First-principles data

compound; space group; method; result
BaSrRuO4; I4mm; r²SCAN; "unit cell volume 203.3 Å³; number of formula units Z 2"
NbVN2; No. 187; vdW-DF; "unit cell volume 40.77 Å³; number of formula units Z 1; volume per atom 10.19 Å³"
post-perovskite CaRuO3; -; GGA-PBEsol; "unit cell volume 218.7 Å³; number of formula units Z 4"
SrYNO; No. 123; r²SCAN; unit cell volume (4 atoms) 63.59 Å³
LuRh3H8; No. 221; r²SCAN; unit cell volume (Z = 1) 90.48 Å³
MgHgSe2; No. 166; GGA-PBEsol; "unit cell volume (hexagonal axes) 334.5 Å³; number of formula units Z 3"
ZrMn6Ge6; No. 191; r²SCAN; unit cell volume (13 atoms) 183.8 Å³
Al3GaPAs2Sb; No. 8; GFN1-xTB (tight binding); "unit cell volume 366.6 Å³; number of formula units Z 2; volume per atom 22.91 Å³"
C14H14O3; P-1; r²SCAN+rVV10; "unit cell volume 514.6 Å³; number of atoms in the cell 62; volume per atom 8.300 Å³"
YGaCl6; No. 225; SevenNet-0 (machine-learned potential); unit cell volume (Z = 4) 1032 Å³
Sc6AsTe7I7; No. 155; r²SCAN+D4; "unit cell volume (hexagonal axes) 4452 Å³; number of atoms in the cell 126"
Co5SnAs2; Immm; r²SCAN+rVV10; unit cell volume (Z = 2) 210.9 Å³